First-principles data

SG4 run on orthorhombic Cd3Zn2Al in Cmmm finished: near-Fermi-level density of states (DOS, window half-width ≈ 0.2 eV) = 0.298 states/eV per atom
HSE06 run on BaSnRuO5 in Pbam finished: formation enthalpy = -1.77 eV atom⁻¹
HSEsol run on tetragonal LiCuSc2O2Se2 in P-4m2 finished: magnetic moment per atom = 0.00 μ_B/atom
rVV10 run on Bi2Sb2SeSTe4 in P2/m finished: polycrystalline shear modulus in the Voigt-Reuss-Hill approximation = 19.65 GPa, Young's modulus E in the Hill approximation = 49.54 GPa, Γ-point frequency of the computational cell's topmost phonon branch = 167.8 cm-1, ΔH_mix relative to BiSbSeTe2 (P2/m) and BiSbSTe2 (P2/m) = 3.804 meV per atom, polycrystalline Poisson's ratio ν (Hill average) = 0.260
r²SCAN run on orthorhombic HoPd2Ge in Pnma finished: mean net atomic charge of Ho from Bader analysis = 1.68 e, mean net atomic charge of Pd from Bader analysis = -0.76 e, mean net atomic charge of Ge from Bader analysis = -0.15 e
r²SCAN+rVV10 run on cubic Cs2AgYbCl6 in Fm-3m finished: magnetic moment per atom = 0.00 μ_B/atom
r²SCAN run on monoclinic NaScP2O7 in P21/c finished: hole Fröhlich parameter αh = 7.18, effective LO phonon energy ħω_LO = 70 meV
r²SCAN run on hexagonal Zr5AgSb3 in P63/mcm finished: mean linear CTE at 300 K = 9.8 10⁻⁶/K, average linear thermal expansion coefficient between 300 and 1000 K = 10.2 10⁻⁶/K, mean linear CTE at 300 K (full QHA) = 10.3 10⁻⁶/K, electronic thermal expansion coefficient αel = 0.1 10⁻⁶/K, thermodynamic Gruneisen parameter (300 K) = 1.86, rate of pressure rise with temperature at constant volume at 300 K = 3.5 MPa/K
r²SCAN+U run on monoclinic Cr3O5 in C2/c finished: ħω_p = 0.70 eV, √⟨v_F²⟩ = 1.30 ×10⁵ m/s, ρλ = 144 ×10⁻¹⁶ Ω m², lowest Drude plasma frequency = 0.29 eV, ωp,max = 1.09 eV, figure of merit ρλ along the optimal transport axis = 61.5 ×10⁻¹⁶ Ω m²
r²SCAN run on trigonal La3Ga3Al2SnO14 in P321 finished: ε_inf = 3.66, index of refraction = 1.91, birefringence = 0.002, normal-incidence reflectance below the band gap = 0.098, clamped-ion polarisability = 33.9 Å³ per formula unit, maximum polar LO phonon wavenumber = 840 cm-1
r²SCAN run on orthorhombic Pd8In2Se in Immm finished: ε″ (interband, 3 eV) = 10, ε″ (interband, 5 eV) = 5.6
r²SCAN+rVV10 with HSE06 band edges run on alpha-ZrI2 in P21/m, O on I's site, site 2e at 0.95 0.25 0.65, in the growth that favours it most (remark: further charges may be stable) finished: defect formation energy at the valence band maximum (q = +1) = 0.84 eV, defect formation energy at the valence band maximum (q = 0) = 1.34 eV
r²SCAN+rVV10 run on monoclinic FePdSb4 in P21/c finished: maximum magnetic moment on an individual atom = 2.46 μB, μ_0M_s = 0.00 T, magnitude of the spin polarization at the Fermi level = 0.00 %, energy change from FM to the most stable non-FM ordering = -38 meV per magnetic atom
r²SCAN run on orthorhombic Sr2Zn5Ga in Cmcm (remark: metallic, and in good metals electrons carry most of the heat) finished: K/G = 1.99, vl = 3.88 km s⁻¹, shear sound velocity = 2.13 km s⁻¹, average speed of sound = 2.37 km s⁻¹, T_Debye = 254 K, amorphous limit of the lattice thermal conductivity = 0.58 W m-1 K-1
AM05 run on BaSrScTiO6 in F-43m (remark: doubtful: it includes the strain energy of another functional's geometry) finished: formation enthalpy = -3.21 eV atom⁻¹
AM05 run on cubic Nb3Ru in Fm-3m, under 10 GPa pressure finished: lowest ω_opt(Γ) (< 0 if imaginary) = 213.4 cm-1